Within HSE06, interstitial hydrogen in benitoite-type BaSi4O9 is found to have a charge-state transition level (+/-) referenced to the VBM of 4.17 eV and a charge-state transition level (+/-) under the CBM of 2.02 eV.
A silicon atom occupying a hafnium lattice site next to a silicon atom occupying a hafnium lattice site in monoclinic HfO2 (P2_1/c, #14) was studied in r2SCAN, where its charge-state transition level (+/0) referenced to the VBM equals 0.30 eV and its charge-state transition level (0/2-) referenced to the VBM equals 4.06 eV.
A silver atom occupying a titanium lattice site in rutile TiO2 was studied in HSE06, where its charge-state transition level (+/0) referenced to the VBM equals 0.62 eV, its charge-state transition level (+/0) under the CBM equals 2.78 eV, its charge-state transition level (0/-) referenced to the VBM equals 0.80 eV, its charge-state transition level (0/-) under the CBM equals 2.61 eV, its charge-state transition level (-/2-) referenced to the VBM equals 1.24 eV and its charge-state transition level (-/2-) under the CBM equals 2.16 eV.
Within r²SCAN with HSE06 band edges, a nitrogen atom occupying a sulfur lattice site in sulvanite Cu3NbS4 is found to have a charge-state transition level (0/-) referenced to the VBM of 1.05 eV and a charge-state transition level (0/-) under the CBM of 1.57 eV.
A nitrogen atom occupying an oxygen lattice site in defect spinel Zn2Ti3O8 (8c site (0.39, 0.39, 0.39)) was studied in HSE06 (remark: further charges may be stable), where its charge-state transition level (3+/2+) referenced to the VBM equals 1.75 eV, its charge-state transition level (3+/2+) under the CBM equals 2.66 eV, its charge-state transition level (2+/-) referenced to the VBM equals 1.84 eV and its charge-state transition level (2+/-) under the CBM equals 2.57 eV.
Within r²SCAN with HSE06 band edges, a vacancy on the oxygen sublattice in Mg2Te2O7 (Cm, #8) (Wyckoff 4b, (x, y, z) = (0.39, 0.19, 0.68)) (remark: further charges may be stable; From another starting structure this defect rearranged the whole cell, so a lower form exists, its energies are upper limits, and its levels may be wrong) is found to have a charge-state transition level (2+/0) referenced to the VBM of 1.83 eV and a charge-state transition level (2+/0) under the CBM of 2.66 eV.
The magnesium self-interstitial in Mg3HgO4 (Cmmm, #65) was studied in HSE06 (remark: further charges may be stable), where its charge-state transition level (2+/+) referenced to the VBM equals 2.11 eV, its charge-state transition level (2+/+) under the CBM equals 0.04 eV, its charge-state transition level (+/0) referenced to the VBM equals 2.15 eV and its charge-state transition level (+/0) under the CBM equals 0.00 eV.
A phosphorus atom occupying a germanium lattice site next to interstitial hydrogen in zinc-blende SiGe (alloy in an ordered configuration) was studied in HSE06 (remark: at or just beyond a band edge in HSE06), where its charge-state transition level (2+/0) referenced to the VBM equals -0.07 eV and its charge-state transition level (2+/0) under the CBM equals 1.17 eV.
Within HSE06, an oxygen atom occupying a nitrogen lattice site in C9H10N4S2 (P-1, #2) (Wyckoff site 2i, x = 0.39, y = 0.29, z = 0.87) is found to have a charge-state transition level (+/0) referenced to the VBM of 2.14 eV, a charge-state transition level (+/0) under the CBM of 2.07 eV, a charge-state transition level (0/-) referenced to the VBM of 2.26 eV and a charge-state transition level (0/-) under the CBM of 1.95 eV.
A vacancy on the sulfur sublattice in In6S7 (P2_1/m, #11) (on the 2e position, fractional coordinates 0.24, 0.25, 0.23) was studied in r²SCAN with HSE06 band edges (remark: further charges may be stable), where its charge-state transition level (2+/0) referenced to the VBM equals 0.17 eV, its charge-state transition level (2+/0) under the CBM equals 0.64 eV, its charge-state transition level (0/2-) referenced to the VBM equals 0.70 eV and its charge-state transition level (0/2-) under the CBM equals 0.11 eV.
A nitrogen atom occupying an oxygen lattice site in Tm6UO12 (R-3, #148) (site (0.03, 0.2, 0.89), multiplicity 18, Wyckoff letter f) was studied in HSE06 (remark: further charges may be stable; 4f levels left out), where its charge-state transition level (3+/2+) referenced to the VBM equals 1.11 eV, its charge-state transition level (3+/2+) under the CBM equals 2.61 eV, its charge-state transition level (2+/-) referenced to the VBM equals 1.50 eV and its charge-state transition level (2+/-) under the CBM equals 2.21 eV.
Within r²SCAN with HSE06 band edges, a vacancy on the aluminum sublattice in Ag2AlBS4 (I-4, #82) is found to have a charge-state transition level (+/0) referenced to the VBM of 0.89 eV, a charge-state transition level (+/0) under the CBM of 2.34 eV, a charge-state transition level (0/-) referenced to the VBM of 1.21 eV, a charge-state transition level (0/-) under the CBM of 2.02 eV, a charge-state transition level (-/2-) referenced to the VBM of 1.21 eV and a charge-state transition level (-/2-) under the CBM of 2.02 eV.
Within HSE06, a cadmium-on-germanium antisite defect in CdGeN2 (I-42d, #122) is found to have a charge-state transition level (+/0) referenced to the VBM of 0.83 eV, a charge-state transition level (+/0) under the CBM of 1.19 eV, a charge-state transition level (0/-) referenced to the VBM of 1.01 eV, a charge-state transition level (0/-) under the CBM of 1.01 eV, a charge-state transition level (-/2-) referenced to the VBM of 1.40 eV and a charge-state transition level (-/2-) under the CBM of 0.63 eV.
An antimony-on-silver antisite defect in K2AgSb3O9 (Pn-3, #201) was studied in HSE06 (remark: further charges may be stable), where its charge-state transition level (2+/+) referenced to the VBM equals 1.41 eV and its charge-state transition level (2+/+) under the CBM equals 1.51 eV.
Interstitial H in CdZnS2 (Pmc21) was studied in HSE06, where its charge-state transition level (+/-) referenced to the VBM equals 2.12 eV and its charge-state transition level (+/-) under the CBM equals 0.50 eV.
Within PBE0, F on O's site next to F on O's site in alpha-quartz SiO2 (P3221) is found to have a charge-state transition level (2+/0) referenced to the VBM of 3.77 eV and a charge-state transition level (0/2-) referenced to the VBM of 7.50 eV.
Within DD-RSH-CAM, a vacancy on the oxygen sublattice in Y3BiO3 (C2/m, #12) (Wyckoff site 4i, x = 0.34, y = 0, z = 0.99) (remark: further charges may be stable) is found to have a charge-state transition level (0/2-) referenced to the VBM of 0.48 eV and a charge-state transition level (0/2-) under the CBM of 0.30 eV.
A magnesium atom occupying a lutetium lattice site in zircon-type LuVO4 (I4_1/amd, #141) was studied in HSE06 (remark: further charges may be stable), where its charge-state transition level (+/0) referenced to the VBM equals 0.34 eV, its charge-state transition level (+/0) under the CBM equals 4.14 eV, its charge-state transition level (0/-) referenced to the VBM equals 0.73 eV and its charge-state transition level (0/-) under the CBM equals 3.75 eV.
Within HSE06, a vanadium-on-scandium antisite defect in ScVO2(SeO3)2 (P2_1/c, #14) (remark: further charges may be stable) is found to have a charge-state transition level (2+/+) referenced to the VBM of 0.28 eV, a charge-state transition level (2+/+) under the CBM of 3.68 eV, a charge-state transition level (+/0) referenced to the VBM of 1.61 eV, a charge-state transition level (+/0) under the CBM of 2.35 eV, a charge-state transition level (0/-) referenced to the VBM of 2.69 eV and a charge-state transition level (0/-) under the CBM of 1.26 eV.
A vacancy on the rubidium sublattice in RbZn2(HPO4)(PO4) (P-1, #2) was studied in DD-RSH-CAM (remark: further charges may be stable), where its charge-state transition level (0/-) referenced to the VBM equals 2.79 eV and its charge-state transition level (0/-) under the CBM equals 6.36 eV.
A chlorine atom occupying an oxygen lattice site in Li2Mg2(SO4)3 (Pbcn, #60) (on the 8d position, fractional coordinates 0.06, 0.45, 0.64) was studied in HSE06, where its charge-state transition level (+/-) referenced to the VBM equals 3.50 eV and its charge-state transition level (+/-) under the CBM equals 4.27 eV.
Within HSE06, the oxygen self-interstitial in cubic La2O3 (Ia-3, #206) is found to have a charge-state transition level (2+/+) referenced to the VBM of 0.27 eV, a charge-state transition level (2+/+) under the CBM of 4.68 eV, a charge-state transition level (+/0) referenced to the VBM of 0.38 eV, a charge-state transition level (+/0) under the CBM of 4.56 eV, a charge-state transition level (0/2-) referenced to the VBM of 1.61 eV and a charge-state transition level (0/2-) under the CBM of 3.34 eV.
A vacancy on the hydrogen sublattice in C12H6Li2O4 (P2_1/c, #14) (on the 4e position, fractional coordinates 0.5, 0.05, 0.17) was studied in r²SCAN+rVV10 with HSE06 band edges (remark: further charges may be stable), where its charge-state transition level (+/0) referenced to the VBM equals 0.59 eV and its charge-state transition level (+/0) under the CBM equals 2.68 eV.
A vacancy on the chlorine sublattice in Ca(OH)Cl (P6_3mc, #186) was studied in r²SCAN with HSE06 band edges (remark: further charges may be stable), where its charge-state transition level (+/0) referenced to the VBM equals 5.17 eV, its charge-state transition level (+/0) under the CBM equals 1.73 eV, its charge-state transition level (0/-) referenced to the VBM equals 6.17 eV and its charge-state transition level (0/-) under the CBM equals 0.73 eV.
A sulfur atom occupying an oxygen lattice site in MoO3 (Pna2_1, #33) (on the 4a site, fractional coordinates 0.2, 0.29, 0.46) was studied in r²SCAN with HSE06 band edges (remark: further charges may be stable), where its charge-state transition level (4+/3+) referenced to the VBM equals 2.35 eV, its charge-state transition level (4+/3+) under the CBM equals 0.73 eV, its charge-state transition level (3+/+) referenced to the VBM equals 2.37 eV, its charge-state transition level (3+/+) under the CBM equals 0.71 eV, its charge-state transition level (+/0) referenced to the VBM equals 2.42 eV and its charge-state transition level (+/0) under the CBM equals 0.66 eV.
Within DD-RSH-CAM, a vacancy on the oxygen sublattice in β-BaZr(PO4)2 (remark: further charges may be stable; The perfect crystal gains by a distortion that a defect or a carrier set off in another calculation, so it is probably unstable at 0 K, and these numbers are for the undistorted form) is found to have a charge-state transition level (2+/+) referenced to the VBM of 3.85 eV, a charge-state transition level (2+/+) under the CBM of 4.26 eV, a charge-state transition level (+/0) referenced to the VBM of 4.45 eV and a charge-state transition level (+/0) under the CBM of 3.67 eV.
Al on Ge's site in LiHo3Ge2O8F2 (C2/c) was studied in r²SCAN with HSE06 band edges (remark: 4f levels left out), where its charge-state transition level (0/-) referenced to the VBM equals 1.28 eV and its charge-state transition level (0/-) under the CBM equals 4.89 eV.
Within HSE06, an indium-on-silver antisite defect in AgIn2PSe2 (I-4m2, #119) (remark: further charges may be stable) is found to have a charge-state transition level (2+/+) referenced to the VBM of 0.82 eV, a charge-state transition level (2+/+) under the CBM of 0.04 eV, a charge-state transition level (+/0) referenced to the VBM of 0.85 eV and a charge-state transition level (+/0) under the CBM of 0.01 eV.
Within HSE06, interstitial nitrogen in amorphous La0.1818Hf0.1818O0.6364 (site average) (remark: this method failed its lab check; a learned potential made the glass) is found to have a charge-state transition level (0/3-) referenced to the VBM of 2.73 eV and a charge-state transition level (0/3-) under the CBM of 2.60 eV.
The oxygen self-interstitial in LaB3O6 (C2/c, #15) was studied in r²SCAN with HSE06 band edges (remark: further charges may be stable), where its charge-state transition level (0/-) referenced to the VBM equals 2.05 eV, its charge-state transition level (0/-) under the CBM equals 5.35 eV, its charge-state transition level (-/2-) referenced to the VBM equals 2.29 eV and its charge-state transition level (-/2-) under the CBM equals 5.10 eV.
Within r2SCAN, boron on a lattice site next to the carbon self-interstitial in cubic diamond (C) is found to have a charge-state transition level (+/0) referenced to the VBM of 0.71 eV, a charge-state transition level (0/-) referenced to the VBM of 1.84 eV and a charge-state transition level (-/2-) referenced to the VBM of 4.51 eV.
Within r2SCAN, F on O's site in amorphous WO3 (mean over sites) (remark: the same calculation in HSE06 failed its lab check; a learned potential made the glass) is found to have a charge-state transition level (+/0) referenced to the VBM of 2.56 eV, a charge-state transition level (0/-) referenced to the VBM of 2.71 eV and a charge-state transition level (+/-) referenced to the VBM of 2.64 eV.